Computed values

Compound, Space group, Case, Functional, Remark, Result
RbSmO₂, R3̄m, carbon replacing oxygen (C_O), r²SCAN with HSE06 band edges, further charges may be stable, no-phonon line energy for electron trapping by the defect in charge state +1 2.82 eV; mean phonon energy Eph for capture of an electron by the +1 charge state 41 meV; luminescence band maximum for radiative capture of an electron by the defect with charge +1 1.94 eV
Y3IrAu2, P4/mmm, -, r²SCAN, -, ⟨q_Bader⟩(Y) 1.72 e; ⟨q_Bader⟩(Ir) -1.94 e; ⟨q_Bader⟩(Au) -1.61 e
AgBiP2S6, P-1, -, r²SCAN+rVV10, -, elastic constant C24 7.0 GPa; elastic constant C25 0.5 GPa; elastic constant C26 4.2 GPa; elastic constant C34 10.4 GPa; elastic constant C35 -5.1 GPa; elastic constant C36 2.4 GPa
RbHfSe₂F, P2₁/m, -, r²SCAN+rVV10 shifted to the HSE06 gap, -, "refractive index (589 nm, nearly ⊥ bc plane) 2.09; refractive index at 5° from [001] at a wavelength of 589 nm 2.41; refractive index for 589 nm light polarised parallel to the b-axis 3.02"
fluorite-type magnesium difluoride, Fm3̄m, -, PBEsol, -, min. optical phonon freq. at Γ (imag. as negative) 258.0 cm-1
NbWO₄, Cmmm, -, HSE06, -, largest absolute integrated magnetization in any W atomic sphere 1.30 μ_B
Cs₃Mn₄P₁₂O₃₆, Cm, -, r²SCAN+U, -, distance to the convex hull 0.0 meV atom⁻¹; density 3.20 g/cm^3
PdCu on Ge(111), -, -, r²SCAN with HSE06 band edges, this method failed its lab check, Schottky barrier Φn 0.63 eV; Schottky barrier Φp 0.02 eV